At the MACE-MPA-0 (machine-learned potential) level, ordered ZrCu2Si0.5Ge1.5 in Amm2 shows a cell volume V of 305.7 Å³ and a number of atoms in the cell of 20.

According to DFT (PBEsol), ZrNb4 in C2/m has a cell volume V (Z = 2) of 182.8 Å³.

At the DFT (r2SCAN) level, Ti8N5 in P-4m2 shows a cell volume V of 150.0 Å³, a number of atoms in the cell of 13 and a volume per atom of 11.54 Å³.

At the DFT (r2SCAN) level, Hf2ScAgO6 in P2/m shows a cell volume V of 355.0 Å³, a number of atoms in the cell of 20 and a volume per atom of 17.75 Å³.